Calculated properties

[SevenNet-l3i5 (machine-learned potential)] cubic InPb₂BiO₆ (Fm3̄m, no. 225): volume of the unit cell (Z = 4) = 610.3 Å³, volume per atom = 15.26 Å³
[PBE] monoclinic BaCoPtGa₂ (P2₁/c, no. 14): volume of the unit cell = 436.2 Å³, number of formula units Z = 4
[r2SCAN] monoclinic FeCoNi₄ (C2/m, no. 12): volume of the unit cell (12 atoms) = 128.6 Å³
[r2SCAN+U+rVV10] cubic MgMo₂O₄ (Fd3̄m, no. 227): volume of the unit cell = 672.0 Å³, number of atoms in the cell = 56
[PBEsol] monoclinic Al₄SiO₈ (C2/m, no. 12): volume of the unit cell = 251.9 Å³, number of formula units Z = 2
[r2SCAN] RbLiSeO3·2H2O (P1): volume of the unit cell (Z = 1) = 150.6 Å³
[PBE] orthorhombic Cr₄BeB₄ (Immm, no. 71): volume of the unit cell = 150.5 Å³, number of atoms in the cell = 18
[r2SCAN] hexagonal Sc₃PdAl₃Ge₂ (P6̄2m, no. 189): volume of the unit cell (Z = 1) = 157.2 Å³
[r2SCAN] tetragonal Y₂ScIn₂ (P4/mbm, no. 127): volume of the unit cell = 274.0 Å³, number of atoms in the cell = 10, volume per atom = 27.40 Å³
[PBE] tetragonal In₂GaAlN₄ (I4̄2m, no. 121): volume of the unit cell = 215.3 Å³, number of atoms in the cell = 16, volume per atom = 13.46 Å³
[PET-OMat-S (machine-learned potential)] In6SeS (P2/m): volume of the unit cell = 217.9 Å³, number of atoms in the cell = 8
[rev-vdW-DF2] monoclinic MnNiP₂S₆ (C2, no. 5): volume of the unit cell (20 atoms) = 379.5 Å³
[MACE-MPA-0+D3(BJ) (machine-learned potential)] theta-alumina (C2/m, no. 12): volume of the unit cell (Z = 4) = 189.5 Å³
[r2SCAN] Ta2Ni5 (Ibam): volume of the unit cell = 348.6 Å³, number of atoms in the cell = 28
[MACE-MPA-0 (machine-learned potential)] tetragonal CaSnZr₂O₆ (P4/mmm, no. 123): volume of the unit cell (Z = 1) = 145.4 Å³
[PBEsol] SnGeO4 (Pnc2): volume of the unit cell (12 atoms) = 126.8 Å³, volume per atom = 10.57 Å³
[r2SCAN] tetragonal Cu₃NiAl₄Se₈ (P4̄, no. 81): volume of the unit cell (16 atoms) = 344.8 Å³, volume per atom = 21.55 Å³
[PBEsol] monoclinic ZrTiN₂ (C2/m, no. 12): volume of the unit cell (24 atoms) = 254.7 Å³
[r2SCAN] Ti2WIn (Fm-3m): volume of the unit cell = 273.6 Å³, number of atoms in the cell = 16
[HSE06] cubic CoAl (cobalt aluminide) (P2₁3, no. 198): volume of the unit cell = 93.23 Å³, number of atoms in the cell = 8
[r2SCAN+U] monoclinic TlCrF₃ (P2₁/c, no. 14): volume of the unit cell (20 atoms) = 329.4 Å³, volume per atom = 16.47 Å³
[PBEsol] hexagonal Ba₅Mg (P6̄2m, no. 189): volume of the unit cell = 294.6 Å³, number of atoms in the cell = 6
[PBE] tetragonal AlCu (P4/mmm, no. 123): volume of the unit cell = 26.88 Å³, number of formula units Z = 1
[rVV10] AuPSeS (P1): volume of the unit cell = 189.2 Å³, number of atoms in the cell = 8